crystal; space group; functional; remark; result
BaInSb; Pnma, no. 62; r2SCAN+rVV10; -; unit cell volume (Z = 4) 433.7 Å³
As6GaIn7P2; Pmm2, no. 25; PET-MAD-S 1.6 (machine-learned potential); -; "unit cell volume 432.4 Å³; number of formula units Z 1"
ClH2LuS2; P21/m, no. 11; MACE-MPA-0 (machine-learned potential); doubtful: it relaxed to a cell whose proportions differ from the given one's by over 8%; conventional cell volume (12 atoms) 212.2 Å³
CdHg5Se6; P31m, no. 157; vdW-DF2; -; "unit cell volume 383.1 Å³; number of formula units Z 1"
WNbS4; P-6m2; PBE+D3(BJ); -; "unit cell volume 107.9 Å³; number of atoms in the cell 6"
AlAsLaP; P-4m2, no. 115; PET-OMAD-S (machine-learned potential); -; cell volume V (8 atoms) 225.2 Å³
CsH6KO6Sn; R3, no. 146; PBE; -; "volume of the unit cell (hexagonal axes) 553.9 Å³; number of atoms in the cell 45; volume per atom 12.31 Å³"
K3TaO4; Pnma; r2SCAN; -; "volume of the conventional unit cell 574.4 Å³; number of formula units Z 4"
ordered Sc3Te0.5Se1.5; P21/m, no. 11; PBEsol; -; "cell volume V 430.2 Å³; number of atoms in the cell 20; volume per atom 21.51 Å³"
AuGeAs2; C2/m; PET-OMat-S (machine-learned potential); -; "volume of the unit cell 165.8 Å³; number of atoms in the cell 8"
Cu2GeSe3; Cc; vdW-DF2; -; volume of the unit cell (24 atoms) 596.8 Å³
Co4Li3O8Sn; C2/m, no. 12; PBE+U; -; "unit cell volume 312.0 Å³; number of atoms in the cell 32; volume per atom 9.750 Å³"
Cs2FeNiO4; P-1, no. 2; HSE06; -; "cell volume 587.5 Å³; number of formula units Z 4"
Ga2InN3; P63mc, no. 186; PET-OMat-S (machine-learned potential); -; "volume of the unit cell 158.0 Å³; number of atoms in the cell 12"
Co2PdPtSi4; Pm, no. 6; PBE; -; "volume of the conventional unit cell 107.6 Å³; number of formula units Z 1; volume per atom 13.45 Å³"
Ni2Al; I4/mcm; BEEF-vdW; -; "unit cell volume 149.9 Å³; number of atoms in the cell 12"
F6IrNa2; P-31m, no. 162; rev-vdW-DF2; -; "unit-cell volume 121.0 Å³; number of formula units Z 1; volume per atom 13.44 Å³"
Ag2AlBr6Na; Fm-3m, no. 225; PBEsol; -; "cell volume V 1100 Å³; number of atoms in the cell 40"
Na4Ag3Al10Si4; I4/mmm; r2SCAN; -; "volume of the conventional unit cell (Z = 2) 825.7 Å³; volume per atom 19.66 Å³"
F2Zn; P3121, no. 152; PBE; -; "conventional cell volume 173.2 Å³; number of formula units Z 3"
GeS4Sb2; R-3m, no. 166; LDA; -; unit cell volume (hexagonal axes, 21 atoms) 439.9 Å³
TmNiGa; Pnma; PBE; -; "unit-cell volume 209.2 Å³; number of formula units Z 4; volume per atom 17.43 Å³"
Fe2GdGe2; I4/mmm, no. 139; PBEsol; -; unit cell volume (Z = 2) 156.6 Å³
AlCr4Nb5; P4/mmm, no. 123; PBEsol; -; cell volume (10 atoms) 148.0 Å³
AsPb2Sb3Sn2; C2/m, no. 12; r2SCAN; -; "conventional cell volume 462.8 Å³; number of atoms in the cell 16"
AlIn2P3; P3m1, no. 156; GFN1-xTB (tight binding); -; conventional cell volume (6 atoms) 147.6 Å³
AgO2Rb5Te; P4/mmm, no. 123; PBEsol; -; "unit-cell volume (Z = 1) 298.5 Å³; volume per atom 33.17 Å³"
BaAgAl6; P4/mmm; r2SCAN; -; volume of the conventional unit cell (Z = 1) 172.1 Å³
Eu2ZrNb2O10; C2/c; r2SCAN; -; unit cell volume (120 atoms) 1500 Å³
AgCs4Cu3; Pmm2, no. 25; PBEsol; -; "unit cell volume 297.9 Å³; number of atoms in the cell 8; volume per atom 37.24 Å³"
IrNiO6Sr3; R-3c, no. 167; CHGNet 0.3.0 (machine-learned potential); -; unit cell volume (hexagonal axes, 66 atoms) 914.1 Å³
LaPd4Zn6; P-6m2, no. 187; r2SCAN; -; "unit cell volume 185.2 Å³; number of formula units Z 1"